Computed values

Cu₃K₈O₈ [P1̄] was studied in r²SCAN, where its magnetic moment equals 1.00 μB/formula unit. Fe3Co2Ni [P-3m1] was studied in LDA, where its magnetic moment per formula unit equals 11.67 μB. Within r²SCAN, Al₃Ni₄Ta [R3̄m] is found to have a net magnetic moment of 0.00 μB per formula unit. Within r²SCAN+rVV10, TiNb3Se6 [P6322] (remark: the magnetic order is undecided) is found to have a net moment per formula unit of 1.0 μB. Within LDA, Cu₂Co [P3̄m1] is found to have a total magnetic moment of 1.55 μB/formula unit. Pu₂CsCl₅ [Immm] was studied in r²SCAN+rVV10, where its net magnetic moment equals 12.0 μB/formula unit. zircon-type ytterbium(III) phosphate was studied in revPBE, where its net moment equals 1.00 μB/formula unit. Rb4Sc3O6 [P-3m1] was studied in r²SCAN+rVV10, where its magnetic moment equals 0.00 μB/formula unit. Within r²SCAN+rVV10, Na4P4O12·4H2O [P-1] is found to have a total spin moment of 0.00 μB per formula unit. Within r²SCAN, SrZnC₂N₄ [Cmcm] is found to have a net magnetic moment of 0.00 μB per formula unit. Within r²SCAN, WBaN₃ [C2/m] is found to have a total spin moment of 0.00 μB per formula unit. Within HSEsol, magnesium thioaluminate (MgAl₂S₄) [Fd3̄m] is found to have a net moment per formula unit of 0.00 μB. Ni₅Ba₆O₁₅ [R32] was studied in r²SCAN+U (remark: the magnetic order is undecided), where its total magnetic moment per formula unit equals 2.00 μB. Ag3PbZn4In(AsO4)6 [C2] was studied in r²SCAN, where its total spin moment equals 0.00 μB per formula unit. Within r²SCAN, Ag₄Mg [I4/m] is found to have a total spin moment per formula unit of 0.00 μB. Bi₂AgF₈ [C2/m] was studied in r²SCAN, where its total magnetic moment per formula unit equals 0.00 μ_B.